Simulation summary

Nb₂NiRuSn₂ [I4̄2d], hole-type charge carriers / HSE06+SOC / Seebeck coefficient at 900 K and a carrier concentration of 1e+18 cm⁻³: -45 μV/K / Seebeck coefficient at 900 K and a carrier concentration of 1e+19 cm⁻³: 321 μV/K / Seebeck coefficient at 900 K and a carrier concentration of 1e+20 cm⁻³: 357 μV/K / Seebeck coefficient at 900 K and a carrier concentration of 1e+21 cm⁻³: 200 μV/K